Calculated properties

1. V6PtAl5 (Immm): r²SCAN V spin moment magnitude (with SOC) 1.65 μB